DFT results

Compound & Space group & Functional & Remark & Result \\
\hline
GaNi2Mg & Fm-3m & DFT (r2SCAN) & - & cell volume V 200.2 Å³; number of atoms in the cell 16 \\
Ga2Sr3O6 & I4/mmm & DFT (r2SCAN) & - & cell volume V (Z = 2) 299.0 Å³ \\
PdTi2TaSi4 & Pmmm & DFT (PBE) & - & cell volume V 120.1 Å³; number of atoms in the cell 8 \\
Hf2TaNbCr2N6 & C2 & DFT (r2SCAN) & doubtful & cell volume V 254.6 Å³; number of atoms in the cell 24 \\
ZnPd3Ag2 & P4/mmm & hybrid DFT (HSE06) & - & cell volume V 93.47 Å³; number of formula units Z 1; volume per atom 15.58 Å³ \\
TaNbRu2Sb2 & P-4m2 & DFT (LDA) & - & cell volume V 112.7 Å³; number of formula units Z 1 \\
GaAgPd2 & I4/mmm & r2SCAN-L & - & cell volume V (Z = 2) 123.7 Å³ \\
In2CuAgS4 & I-4 & MACE-MPA-0 (machine-learned potential) & - & cell volume V (16 atoms) 377.1 Å³ \\
Hf2MnZn & P4/mmm & DFT (r2SCAN) & - & cell volume V 67.00 Å³; number of formula units Z 1 \\
Mg2HgZnS4 & P3m1 & DFT (LDA) & doubtful: the cell isn't fully relaxed & cell volume V 176.0 Å³; number of formula units Z 1 \\
AlSr2PN4 & I-4 & hybrid DFT (HSE06) & - & cell volume V (Z = 2) 212.5 Å³ \\
Ni2LaMgSb2 & P-3m1 & DFT (PBEsol) & - & cell volume V (Z = 1) 117.9 Å³ \\
IrCoLa & Imma & mBEEF & - & cell volume V 202.2 Å³; number of formula units Z 4 \\
NaSbSe3 & C2/m & DFT (r2SCAN) & - & cell volume V 603.2 Å³; number of formula units Z 4 \\
InSBr & R3m & HSE06+D3 & - & cell volume V (hexagonal axes, 9 atoms) 227.0 Å³ \\
GaAlNAs & R3m & BEEF-vdW & - & cell volume V (hexagonal axes, 24 atoms) 409.6 Å³ \\
Rh2Sc & Fd-3m & DFT (r2SCAN) & - & cell volume V (Z = 8) 388.3 Å³ \\
Au6RhZr2 & C2/m & DFT (PBEsol) & - & cell volume V 311.8 Å³; number of formula units Z 2; volume per atom 17.32 Å³ \\
In2TeO3 & Pma2 & rVV10 & - & cell volume V (12 atoms) 260.7 Å³; volume per atom 21.73 Å³ \\
PdHfTe2S2 & P2/m & DFT (r2SCAN) & - & cell volume V 145.1 Å³; number of formula units Z 1 \\
MnVO5P & C2/c & DFT (r2SCAN) & - & cell volume V 361.9 Å³; number of formula units Z 4; volume per atom 11.31 Å³ \\
WTiSi4 & Amm2 & DFT (r2SCAN) & - & cell volume V (12 atoms) 167.2 Å³ \\
monoclinic Ga2S3 & Cc & DFT (PBEsol) & - & cell volume V (Z = 4) 426.8 Å³ \\
Cd3SSe2 & Imm2 & DFT (PBE) & - & cell volume V (Z = 2) 342.7 Å³; volume per atom 28.56 Å³ \\
Co2ZnNa2O5 & P-3 & DFT (r2SCAN) & - & cell volume V (60 atoms) 640.2 Å³ \\
Sc2Pd3Ga & P-3m1 & DFT (r2SCAN) & - & cell volume V (Z = 2) 199.0 Å³ \\
GeSi3C3Sn & R3m & DFT (PBEsol) & - & cell volume V (hexagonal axes, Z = 3) 332.5 Å³ \\
ZnO2H2 & P212121 & DFT (r2SCAN) & - & cell volume V 209.4 Å³; number of formula units Z 4 \\
Zn3Ni7 & C2/m & DFT (PBEsol) & - & cell volume V 220.6 Å³; number of formula units Z 2 \\
Cd2HgS2Te & P3m1 & DFT (r2SCAN) & - & cell volume V 343.2 Å³; number of atoms in the cell 12; volume per atom 28.60 Å³ \\
SnBaS3 & Pnma & r2SCAN+D3(BJ) & - & cell volume V 488.2 Å³; number of atoms in the cell 20; volume per atom 24.41 Å³ \\
MnVTa & Imma & DFT (PBEsol) & - & cell volume V (12 atoms) 163.7 Å³; volume per atom 13.64 Å³ \\